* FeF<sub>3</sub> in I4<sub>1</sub>/amd, tetragonal: r2SCAN+U magnetisation μ₀M with spins free to rotate 0.00 T, net magnetisation per magnetic atom with non-collinear spins allowed 0.00 μ_B